Compound, Space group, Method, Result
hafnium dioxide, P4_2/nmc, DFT-LDA, volume of the conventional unit cell (Z = 2) 63.39 Å³; volume per atom 10.57 Å³
NiCuAl2, Fm-3m, GGA-PBE, conventional cell volume 202.2 Å³; number of formula units Z 4; volume per atom 12.64 Å³
HfZrSe4, P-4m2, GGA-PBEsol, unit cell volume (6 atoms) 139.9 Å³
CsKFe4O7, F-43m, r2SCAN+U, volume of the unit cell (52 atoms) 802.9 Å³
Zr5Sn3O16, P1, GGA-PBEsol, volume of the conventional unit cell 266.8 Å³; number of atoms in the cell 24
CFTSe, I-42m, GGA-PBEsol, unit cell volume 355.5 Å³; number of atoms in the cell 16
LiMgSbO4, Imma, r²SCAN, conventional cell volume 310.8 Å³; number of formula units Z 4
YMgFe2S4, Ima2, r²SCAN, unit-cell volume 568.6 Å³; number of atoms in the cell 32
A15 V3Sn, -, r²SCAN, volume of the unit cell 120.2 Å³; number of atoms in the cell 8
La2W2O9, P-1, HSE, conventional cell volume (Z = 2) 352.6 Å³
Zn2GeS4, I-42m, GGA-PBE, unit cell volume (14 atoms) 307.4 Å³; volume per atom 21.96 Å³
Ni3In, P63/mmc, GGA-PBEsol, conventional cell volume (8 atoms) 100.0 Å³